Computed values

[r2SCAN meta-GGA] Ca2Pt2Si [C2/c, #15]: mean ε2 over 800–2500 nm (interband only, no Drude term) = 20
[r2SCAN meta-GGA] Sc6AuC4 [Cmcm]: mean ε2 over 800–2500 nm (interband only, no Drude term) = 19
[r2SCAN meta-GGA] CaMnCoSi2 [I-4m2]: mean ε2 over 800–2500 nm (interband only, no Drude term) = 21
[r2SCAN meta-GGA] Zr2ZnSi [P2_1/m, #11]: mean ε2 over 800–2500 nm (interband only, no Drude term) = 22